## CaYAuS3 (Cmcm, #63)
r2SCAN meta-GGA results
Au–S nearest-neighbor distance: 2.45 Å
Y–S nearest-neighbor distance: 2.77 Å
Ca–S nearest-neighbor distance: 2.84 Å

## RhPt3B (Immm, #71)
r2SCAN meta-GGA results
Pt–B nearest-neighbor distance: 2.04 Å
Rh–B nearest-neighbor distance: 2.12 Å